Calculated properties

Crystal, Space group, Method, Result
Nd4O4Se3, No. 38, r²SCAN, vibrational entropy at 50 K 35 J/(mol K); vibrational entropy at 100 K 109 J/(mol K); vibrational entropy at 200 K 233 J/(mol K); vibrational entropy at 298 K 323 J/(mol K); vibrational entropy at 600 K 503 J/(mol K); vibrational entropy at 1000 K 640 J/(mol K)
PdKSb2, No. 160, r2SCAN+rVV10, energy above the convex hull 51 meV/atom; energy of cohesion 3.19 eV/atom; DOS(EF) 0.27 per eV per atom; bare Sommerfeld coefficient 2.56 mJ/(mol K²); calculated density 5.64 g/cc; E_form (SOC) -0.450 eV/atom
W12AlNb2, No. 87, PBEsol+DMFT, coefficient of the T-linear term in the electronic heat capacity 18.41 mJ/(mol K²)
Zr2CN4, No. 164, "r2SCAN, harmonic", "ω_upper/ω_lower of the lowest phonon gap (r2SCAN, 1 if none) 1.16; r2SCAN ZPE 93.5 meV/atom; DFT (r2SCAN) vibrational entropy at T = 298 K 116.2 J/(mol K)"